Calculations on BaZn2(AsO4)2 (P21/c) with r²SCAN yield a ΔE_f of -1.9 eV/atom.

Calculations on Bi₅NaO₈ (P1̄) with r²SCAN yield a Fröhlich α_e of 2.96, a large electron polaron binding energy of 136.0 meV, a large-polaron mass m_pol (electrons) of 1.874 m_e, a clamped-ion dielectric constant ε_∞ for polaron modeling of 4.87, a static dielectric constant used in the polaron calculation of 22.4 and an average LO phonon energy of 44 meV.

Calculations on BaH₂Br₄ (Fdd2) with r2SCAN+rVV10 shifted to the HSE06 gap yield a threshold energy for direct absorption of 1 per micrometer of 5.68 eV, a calculated onset–gap separation (E_onset − E_gap) of 0.22 eV, a threshold energy for direct absorption of 10 per micrometer of 6.03 eV, a direct-transition absorption coefficient α(589 nm) of 0.00 per μm and a η_max of an ideal 0.5 μm thick solar cell (direct transitions only) of 0.0 %.

With HSE, we obtain for WCaO₄ (I4₁/a) (+3% biaxial (100) strain at constant perpendicular cell length) a calculated band gap E_g of 5.6 eV.

With r²SCAN, we obtain for Nb₄O₅ (P4₂/nmc) a density of 7.02 g cm⁻³, an E_hull (compound itself excluded from the hull) of 14 meV/atom and a cohesive energy per atom of 6.85 eV/atom.

Calculations on Heusler SnNi₂Sc with r²SCAN yield a D(E_F) of 0.57 per eV per atom.

Calculations on substitutional Cl on the O site in BaGeOF₄ (Pbcm) (in the growth environment that most promotes this defect) with r2SCAN with HSE06 band edges yield a formation energy at the VBM for charge state 0 of 4.02 eV and a formation energy at the VBM for charge state -1 of 8.36 eV.

With Boltzmann equation in PET-OMat, on a structure that the potential relaxed and DFT didn't, we obtain for VBa₂SbO₆ (Fm3̄m) (temperature: 300, grain: 50) a coherence fraction κ_C/κ_L at room temperature (MLIP, BTE) of 8.00 %, a 4ph share of the total scattering rate of heat-carrying phonons at room temperature (phonon BTE with an ML potential) of 7.3 %, a mean free path above which phonons carry half of the heat at room temperature (Boltzmann transport, machine-learned potential) of 14.0 nm, a 300 K lattice thermal conductivity (LTC) along a from the Peierls–Boltzmann equation using a machine-learned potential of 5.01 W/(m·K), a κ_lat along the b axis at room temperature from the phonon Boltzmann equation with a machine-learned potential of 5.01 W/(m·K) and a c-axis κ_lat at room temperature from Boltzmann transport with a machine-learned force field of 5.01 W/(m·K).

Calculations on Zn₅CuTi₂ (I4/mmm) with r²SCAN yield a number of electrons in occupied 3d states per Ti atom of 3.2, a normalized first moment of the occupied Ti 3d projected density of states about E_F of -1.59 eV, a number of electrons in occupied 3d states per Cu atom of 9.8, a normalized first moment of the occupied Cu 3d projected density of states about E_F of -3.31 eV, a number of electrons in occupied 3d states per Zn atom of 10 and a normalized first moment of the occupied Zn 3d projected density of states about E_F of -7.60 eV.

With r²SCAN, we obtain for Cu2HgSiSe2S2 (C2) a lattice contribution to the thermal conductivity at room temperature, maximized over direction (Boltzmann equation, r2SCAN functional) of 1.51 W/(m·K).

With HSE, we obtain for a random alloy of Bi2.571Sb1.429GeTe7 (P-3m1) a calculated band gap E_g of 0.8 eV.

Calculations on Al₂Ni₃Ca (P6/mmm) with vdW-DF3-opt1 yield a wavenumber of the lowest-lying optical phonon at the Brillouin zone centre (negative if imaginary) of -25.37 cm-1.

Calculations on the (10-11) surface of BaFe4O7 (P63/m) (ending in O over O and Fe, from the bulk band edges) with r2SCAN+U yield a surface electron affinity χ of 3.1 eV.

With r²SCAN, we obtain for Al₂BaTeO₆ (C2/c) (calculated at 600 K) an intragranular κ_lat along the a axis (grain size 100 nm) of 1.8 W/(m·K), a lattice thermal conductivity κ_L of an individual 100 nm crystallite along the b axis of 1.4 W/(m·K) and an intragranular κ_lat along the c axis (grain size 100 nm) of 2.2 W/(m·K).

With evGW0@r2SCAN, we obtain for hexagonal ZnSe (-2.25% [11̄00] uniaxial strain, lateral dimensions fixed) a calculated direct band gap of 2.762 eV. In the lab, unstrained ZnSe (wurtzite, P63mc) shows a band gap of 2.83 eV (300 K).

Calculations on Fe₄YLa (F4̄3m) with r²SCAN yield a volume per atom of 17 Å3/atom.

With r²SCAN, we obtain for InMgY₂N (P4/mmm) a single-crystal elastic constant C11 of 191 GPa, a single-crystal elastic constant C12 of 34.1 GPa, a single-crystal elastic constant C13 of 55.9 GPa, a single-crystal elastic constant C33 of 130 GPa, a single-crystal elastic constant C44 of 83.7 GPa and a single-crystal elastic constant C66 of 67.3 GPa.

Calculations on ReTe₂ (P1̄) with HSE yield a calculated minimum direct energy gap of 1.10 eV, a calculated fundamental gap including spin–orbit effects of 0.80 eV and a calculated minimum vertical band gap in the presence of SOC of 1.01 eV.

With r²SCAN, we obtain for AuGd₂Ge (Amm2) a gadolinium 5d density of states at the Fermi energy per eV per gadolinium atom of 0.81, a gadolinium 4f density of states at the Fermi energy per eV per gadolinium atom of 0.017, a gold 5d density of states at the Fermi energy per eV per gold atom of 0.10, a germanium 4s density of states at the Fermi energy per eV per germanium atom of 0.006 and a germanium 4p density of states at the Fermi energy per eV per germanium atom of 0.18.

Calculations on SnCs₂Sb₂ (Ibam) with r2SCAN+rVV10 yield a volume per atom of 46 Å3/atom.

With r²SCAN, we obtain for chalcocyanite (CuSO₄) a convex hull distance ΔE_hull of 0.0 meV/atom, a cohesive energy per atom of 4.25 eV/atom and a density of 3.89 g cm⁻³. As measured, it has a cohesive energy of 2385.2 kJ/mol, or 4.1201 eV per atom (298.15 K, atomisation enthalpy at 298 K) and a density of 3.902 g/cm³ (chalcocyanite, synthetic, from X-ray cell).

With r²SCAN, we obtain for CoTa₂As (Amm2) a ΔE_f of -0.3 eV/atom.

With r²SCAN, we obtain for MnU (Fd3̄m) a surface energy of the most stable facet and termination of 1.95 J/m² and a WF of the most easily formed facet in its most stable termination of 3.88 eV.

With r²SCAN, we obtain for NiCe₂B₁₀ (Pbam) a plasma frequency of 2.46 eV, a root-mean-square Fermi velocity of 2.30 ×10⁵ m/s, a ρλ of 23.2 ×10⁻¹⁶ Ω m², a smallest intraband plasma frequency of 2.05 eV, a highest plasma frequency ω_p in any direction of 2.76 eV and a product of resistivity and electron mean free path along the most favourable axis of 18.3 ×10⁻¹⁶ Ω m².